{"formula": "Ir5Mo", "sg": "P2/m", "xc": "DFT (PBEsol)", "volume of the unit cell (Z = 1) [Å³]": 85.14, "volume per atom [Å³]": 14.19}
{"formula": "Cd5HgMg2Li2", "sg": "Amm2", "xc": "r2SCAN meta-GGA", "unit-cell volume (20 atoms) [Å³]": 396.0}